Simulation summary

| Compound | Space group | Method | Result |
|---|---|---|---|
| KLiRu2O8 | No. 12 | r²SCAN | Curie temperature (Tc) 79 K; mean-field transition temperature T_MF 124 K; asymptotic Curie temperature 124 K; magnon band width 102 meV |
| C14H19NO4 | No. 4 | r²SCAN+rVV10 | N 2p orbital occupancy per atom 3.7; nitrogen 2p band centre (filled states only, valence band top at zero) -5.25 eV |